First-principles data

r²SCAN+rVV10 with HSE06 band edges gives O vacancy in VOF3 (P21/c) (remark: further charges may be stable) a unpaired electrons (charge +2) of 0.00, a unpaired electrons (charge +1) of 1 and a unpaired electrons (charge 0) of 2.
r²SCAN+rVV10 with HSE06 band edges predicts that the point defect V(In) in InAl2Sb3 (Cc) has a unpaired electrons (charge +1) of 0.00, a unpaired electrons (charge -1) of 0.00, a unpaired electrons (charge -2) of 1 and a unpaired electrons (charge -3) of 0.00.
r²SCAN with HSE06 band edges predicts that the point defect S(i) in keutschite (AgCu2AsS4) has a unpaired electrons (charge +1) of 1 and a unpaired electrons (charge 0) of 0.00.
r²SCAN+rVV10 with HSE06 band edges predicts that the point defect Ge(i) in alpha-germanium monotelluride has a unpaired electrons (charge +2) of 0.00, a unpaired electrons (charge 0) of 0.00 and a unpaired electrons (charge -1) of 1.
r²SCAN+rVV10 with HSE06 band edges predicts that the point defect Sn(Te) in vacancy-ordered double perovskite cesium hexaiodotellurate (remark: further charges may be stable) has a unpaired electrons (charge 0) of 0.00 and a unpaired electrons (charge -1) of 1.
r²SCAN with HSE06 band edges gives the point defect Hf(Sr) in orthorhombic strontium hafnate (Pnma) a unpaired electrons (charge +2) of 0.00, a unpaired electrons (charge +1) of 1, a unpaired electrons (charge 0) of 0.00, a unpaired electrons (charge -1) of 1 and a unpaired electrons (charge -2) of 0.00.
r²SCAN with HSE06 band edges gives the point defect C(O) in indium monoxide (I4/mmm) a unpaired electrons (charge +3) of 1 and a unpaired electrons (charge +2) of 0.00.
r²SCAN+rVV10 with HSE06 band edges gives the point defect V(Se) in TlSbP2Se6 (P21) (site 2a at 0.09 0.7 0.23) (remark: further charges may be stable) a unpaired electrons (charge +2) of 0.00, a unpaired electrons (charge +1) of 1 and a unpaired electrons (charge 0) of 0.00.
r²SCAN+rVV10 with HSE06 band edges predicts that the point defect N(S) in ordered GeSe0.5S0.5 (Pmc21) (remark: further charges may be stable) has a unpaired electrons (charge 0) of 1 and a unpaired electrons (charge -1) of 0.00.
r²SCAN with HSE06 band edges predicts that the point defect O(i) in Bi6MgO8(SO4)2 (C2) (remark: further charges may be stable) has a unpaired electrons (charge +2) of 0.00, a unpaired electrons (charge +1) of 1, a unpaired electrons (charge 0) of 0.00 and a unpaired electrons (charge -2) of 0.00.
r²SCAN with HSE06 band edges predicts that the point defect Sb(Sn) in Ag2SnGeS4 (Pmn21) has a unpaired electrons (charge +1) of 0.00, a unpaired electrons (charge 0) of 1 and a unpaired electrons (charge -1) of 0.00.
r²SCAN with HSE06 band edges gives the point defect C(O) in wolframite-type magnesium molybdate (site 4g at 0.28 0.39 0.06) (remark: further charges may be stable) a unpaired electrons (charge +4) of 0.00, a unpaired electrons (charge +3) of 1, a unpaired electrons (charge +2) of 0.00, a unpaired electrons (charge +1) of 1 and a unpaired electrons (charge 0) of 0.00.